Computed values

Calculations on cubic Gd₂Sn₂O₇(110) deposited on monoclinic HfS₃(001) with r²SCAN+rVV10 with HSE06 band edges (remark: 4f levels left out) yield a valence-band edge of the film above that of the substrate of -0.13 eV and a conduction-band edge of the film above that of the substrate of 2.49 eV.

Calculations on cubic Ge(110) deposited on tetragonal AgInS₂(110) with HSE (remark: not checked against measurements) yield a valence-band edge of the film above that of the substrate of 1.41 eV and a conduction-band edge of the film above that of the substrate of 0.67 eV.

With r²SCAN+rVV10 with HSE06 band edges, we obtain for rhombohedral RbHoSe₂(0001) deposited on cubic SrF₂(111) (remark: 4f levels left out) a valence-band edge of the film above that of the substrate of 7.27 eV and a conduction-band edge of the film above that of the substrate of 0.760 eV.

Calculations on cubic CeO₂(110) deposited on orthorhombic ZrGeTe₄(010) with r²SCAN+rVV10 with HSE06 band edges yield a valence-band edge of the film above that of the substrate of -2.20 eV and a conduction-band edge of the film above that of the substrate of 0.642 eV.

With r²SCAN+rVV10 with dielectric-dependent hybrid r²SCAN band edges, we obtain for I-42d CuInSe2(110) on P-4m2 Ga2AsP(112) [zincblende (110)], fit 2 (remark: not checked against measurements) a valence-band edge of the film above that of the substrate of -0.02 eV and a conduction-band edge of the film above that of the substrate of -1.09 eV.

Calculations on orthorhombic Sb₂Se₃(100) deposited on rhombohedral KYS₂(101̄4), fit 2 with r²SCAN+rVV10 with HSE06 band edges yield a valence-band edge of the film above that of the substrate of 0.0820 eV and a conduction-band edge of the film above that of the substrate of -1.83 eV.

Calculations on cubic NiO(100) deposited on cubic CaS(100) with r²SCAN+rVV10 with HSE06 band edges yield a valence-band edge of the film above that of the substrate of 0.34 eV and a conduction-band edge of the film above that of the substrate of 1.57 eV.

With r²SCAN+rVV10 with HSE06 band edges, we obtain for tetragonal MgF₂(100) deposited on tetragonal AlInP₂(001) [zincblende (100)] a valence-band edge of the film above that of the substrate of -6.99 eV and a conduction-band edge of the film above that of the substrate of 0.456 eV.